DFT results

KGeO6I [No. 149], +2.4% uniaxial strain along [1-100], other dimensions held by HSE06 hybrid DFT → calculated smallest direct gap 4.610 eV, strain energy per atom 5.374 meV atom⁻¹, axial stress under uniaxial loading (tensile positive) 4.798 GPa